Mg14AgIn in P4/mmm, neutral Mg vacancy (VMg) (site 2 of 5), 32-atom cell
functional: DFT (r2SCAN)
average outward displacement of the defect's nearest neighbors: -0.004 Å
greatest distance moved by any host atom: 0.056 Å

Ti4Mo2C3As3 in C2/c
functional: DFT (r2SCAN)
ħω_p: 2.52 eV
root-mean-square Fermi velocity: 3.11 ×10⁵ m/s
ρ·λ: 27.1 ×10⁻¹⁶ Ω m²
lowest free-carrier plasma energy: 2.26 eV
largest intraband plasma frequency: 2.71 eV
ρ × λ (best axis): 23.8 ×10⁻¹⁶ Ω m²